[RPBE] orthorhombic GaLiAsCl in I212121, orthorhombic: volume of the conventional unit cell = 403.4 Å³, number of formula units Z = 4, volume per atom = 25.22 Å³
[DFT (PBEsol)] tetragonal K3Cs in P4/mmm, tetragonal: volume of the conventional unit cell = 313.6 Å³, number of formula units Z = 1, volume per atom = 78.40 Å³
[DFT (PBEsol)] monoclinic Cu2CdGeTeSe3 in Cm, monoclinic: cell volume = 382.1 Å³, number of formula units Z = 2
[PET-MAD-S 1.6 (machine-learned potential)] orthorhombic Sn2Pb5S7 in Immm, orthorhombic: unit-cell volume (Z = 2) = 734.3 Å³
[r²SCANh] orthorhombic AuAg2Na3S3 in Fddd, orthorhombic: cell volume V (144 atoms) = 3316 Å³
[r²SCAN+U+rVV10] monoclinic MoZrI2Br4 in C2/m, monoclinic: volume of the unit cell (16 atoms) = 521.3 Å³, volume per atom = 32.58 Å³
[r²SCAN+rVV10] monoclinic Sc2Co2Se5 in C2/m, monoclinic: unit cell volume = 373.9 Å³, number of formula units Z = 2
[DFT (r2SCAN)] tetragonal GaTh6Ge2 in I4/mcm, tetragonal: unit cell volume (36 atoms) = 1008 Å³, volume per atom = 27.99 Å³